Simulation summary

Calculations on Cr3Si-type Nb3Rh with PET-OMAD-S (machine-learned potential) yield a volume of the unit cell of 133.5 Å³ and a number of atoms in the cell of 8.
Calculations on Ag2Sn3 (space group P-3m1) with hybrid DFT (HSE06) yield a unit cell volume of 123.1 Å³, a number of formula units Z of 1 and a volume per atom of 24.63 Å³.
With GFN1-xTB (tight binding), we obtain for aluminium arsenide (AlAs) a conventional cell volume (Z = 4) of 173.5 Å³.
Calculations on CdCoSe2 (space group P-4m2) with optB88-vdW (remark: not the ground state) yield a unit cell volume (Z = 1) of 96.66 Å³.
With DFT-PBEsol, we obtain for Al4As4InSb (space group R3m) a volume of the conventional unit cell (hexagonal axes, 30 atoms) of 752.2 Å³.
With r²SCAN+rVV10, we obtain for PtTaTe3 (space group P21/c) a cell volume (20 atoms) of 517.0 Å³ and a volume per atom of 25.85 Å³.
Calculations on cadmium dichloride (CdCl2) (space group R-3m) with HSE06+D3 yield a conventional cell volume (hexagonal axes) of 219.3 Å³, a number of atoms in the cell of 9 and a volume per atom of 24.37 Å³.
With DFT (LDA), we obtain for CaPdSi (space group P4/nmm) a unit-cell volume (Z = 2) of 115.6 Å³ and a volume per atom of 19.27 Å³.
Calculations on Cu2MgO8P2 (space group C2) with r²SCAN+U yield a volume of the conventional unit cell of 284.4 Å³ and a number of formula units Z of 2.
Calculations on wurtzite magnesium telluride with PET-OMAD-S (machine-learned potential) yield a cell volume V of 133.4 Å³ and a number of atoms in the cell of 4.
Calculations on Sc2BC2 (space group I4/mmm) with revTPSS yield a unit cell volume (10 atoms) of 118.1 Å³ and a volume per atom of 11.81 Å³.
Calculations on Ag6Cd3S3Sb4Se9 (space group R3) with DFT (r2SCAN) yield a unit-cell volume (hexagonal axes, 75 atoms) of 2068 Å³.
With PET-OMat-S (machine-learned potential), we obtain for NbP4TaW2 (space group P-6m2) a volume of the unit cell (8 atoms) of 122.1 Å³ and a volume per atom of 15.26 Å³.
With DFT-PBEsol, we obtain for Mo2NiW3 (space group Amm2) a unit-cell volume (12 atoms) of 177.5 Å³.
Calculations on MoTa6 (space group C2/m) with PET-OMat-S (machine-learned potential) yield a unit cell volume (14 atoms) of 250.3 Å³.
Calculations on BrClH2O2Pb2 (space group P3m1) with hybrid DFT (HSE06) yield a cell volume V (Z = 1) of 158.0 Å³.
With r²SCAN+U, we obtain for Cs2NaCrF6 (space group R-3m) a cell volume (hexagonal axes) of 1018 Å³ and a number of atoms in the cell of 60.
Calculations on Co3NiTi4 (space group Im-3m) with PET-OMat-S (machine-learned potential) yield a cell volume of 212.6 Å³, a number of atoms in the cell of 16 and a volume per atom of 13.29 Å³.
With DFT (r2SCAN), we obtain for Nb25O40Sr4 (space group P2/m) a unit cell volume (Z = 1) of 885.3 Å³.
Calculations on Sc3Ag2RhGe3 (space group Amm2) with DFT-PBEsol yield a unit-cell volume of 311.0 Å³ and a number of formula units Z of 2.
Calculations on Ga5MnRh6 (space group Cmmm) with DFT (r2SCAN) yield a volume of the conventional unit cell (Z = 2) of 325.7 Å³ and a volume per atom of 13.57 Å³.
With optB88-vdW, we obtain for Au2ClF3 (space group C2) a conventional cell volume of 214.0 Å³, a number of atoms in the cell of 12 and a volume per atom of 17.83 Å³.
Calculations on ordered W0.5Mo0.5S2 (space group Pmmn) with HSE06+D3 yield a unit cell volume (12 atoms) of 213.4 Å³.
With r²SCAN+D3(BJ)-ATM, we obtain for elemental nitrogen (N) (space group C2221) a cell volume V (8 atoms) of 173.2 Å³.
With DFT (r2SCAN), we obtain for SrSc2Os (space group Cmcm) a volume of the conventional unit cell (32 atoms) of 979.5 Å³.
With DFT (r2SCAN), we obtain for AlAs3Ga3P (space group Pmm2) a volume of the conventional unit cell of 177.2 Å³, a number of formula units Z of 1 and a volume per atom of 22.15 Å³.
Calculations on GeSi7 (space group R-3m) with hybrid DFT (HSE06) yield a conventional cell volume (hexagonal axes) of 981.1 Å³, a number of formula units Z of 6 and a volume per atom of 20.44 Å³.
Calculations on CdZnF4 (space group C2/c) with DFT (r2SCAN) yield a unit-cell volume of 294.7 Å³ and a number of formula units Z of 4.
With DFT-PBE, we obtain for BCo4Ho (space group P6/mmm) a unit cell volume of 147.2 Å³ and a number of atoms in the cell of 12.
Calculations on Co5GaMn4 (space group P4/mmm) with DFT (r2SCAN) yield a volume of the unit cell of 115.9 Å³ and a number of formula units Z of 1.
Calculations on CCuS2W2 (space group P3m1) with DFT-PBEsol yield a unit-cell volume of 83.72 Å³ and a number of formula units Z of 1.
With r²SCAN+rVV10, we obtain for Ta2SnO6 (space group C2/m) a volume of the unit cell of 257.1 Å³ and a number of atoms in the cell of 18.